Simulation summary

Within r2SCAN+rVV10, Ni2SbTe2 (P63/mmc) is found to have a 5s-projected electron count per Te site in the occupied bands of 1.9, a DOS-weighted average of E − E$_F$ over occupied Te 5s states of -11.60 eV, a 5p-projected electron count per Te site in the occupied bands of 4.2 and a DOS-weighted average of E − E$_F$ over occupied Te 5p states of -3.37 eV.
C$_{12}$H$_8$Br$_2$S (Pc) was studied in r2SCAN+rVV10, where its 2p-projected electron count per C site in the occupied bands equals 3.1, its 1s-projected electron count per H site in the occupied bands equals 0.7, its occupied H 1s band centre relative to the VBM equals -6.34 eV, its 3p-projected electron count per S site in the occupied bands equals 3.8, its occupied S 3p band centre relative to the VBM equals -4.54 eV and its 4p-projected electron count per Br site in the occupied bands equals 5.0.
Within r2SCAN meta-GGA, PdRh$_5$Y$_6$ (Cmmm) is found to have a 4d-projected electron count per Y site in the occupied bands of 2.0, a DOS-weighted average of E − E$_F$ over occupied Y 4d states of -2.56 eV, a 4d-projected electron count per Rh site in the occupied bands of 8.4, a DOS-weighted average of E − E$_F$ over occupied Rh 4d states of -2.47 eV, a 4d-projected electron count per Pd site in the occupied bands of 9.3 and a DOS-weighted average of E − E$_F$ over occupied Pd 4d states of -3.56 eV.
C$_{32}$H$_{34}$N$_4$O$_2$ (P-1) was studied in r2SCAN+rVV10, where its 2p-projected electron count per N site in the occupied bands equals 2.9 and its occupied N 2p band centre relative to the VBM equals -5.54 eV.